First-principles data

Within r2SCAN+rVV10, CoAu5 in Cmmm (remark: not the ground state) is found to have a formation energy of 0.1 eV per atom.
the V-Rh-Pt compound V₂RhPt in No. 65 was studied in r2SCAN, where its elastic constant (C44) equals 143 GPa, its elastic constant (C55) equals 51.0 GPa and its elastic constant (C66) equals 142 GPa.
indium gallium aluminum arsenide (In₂Ga₂AlAs₅) in No. 119 (under biaxial strain of +0.8% in the (001) plane) was studied in r2SCAN, where its volume equals 25 Å³ per atom.
Within r2SCAN+rVV10 with HSE06 band edges, cubic MgAl₂O₄(110) on cubic CoAl₂O₄(110) is found to have a valence offset (film less substrate) of -1.80 eV and a conduction offset (film less substrate) of 0.386 eV.
CrRh2Au in P4/mmm was studied in r2SCAN, where its plasma frequency equals 5.18 eV, its rms Fermi velocity equals 4.35 ×10⁵ m/s, its resistivity times mean free path equals 8.45 ×10⁻¹⁶ Ω m², its lowest plasma frequency equals 3.39 eV, its highest plasma frequency equals 5.87 eV and its resistivity times mean free path along best axis equals 6.74 ×10⁻¹⁶ Ω m².
Within TM, PtNi2Ga in P4/mmm is found to have a density of states within about 0.2 eV of the Fermi level of 0.656 states/eV per atom, a mean Fermi velocity of 2.982 10⁵ m/s, a spin polarisation near the Fermi level of -42.02 % and a largest spin moment on one atom of 0.402 μB.
Within r2SCAN+rVV10, Ga2GeTe in I-42d is found to have a largest acousto-optic figure of merit for longitudinal sound of 88.70 10⁻¹⁵ s³/kg, a largest Brillouin figure n⁷p²/ρv of 2087.5 10⁻⁹ m² s/kg, a change of the mean refractive index with pressure of -37.09 10⁻³ per GPa and a largest stress-optic coefficient of 24.9 per TPa.
Cu₃AgP₄Se₄ in No. 6 was studied in PET-OMat-S (machine-learned potential), where its volume equals 21 Å³ per atom.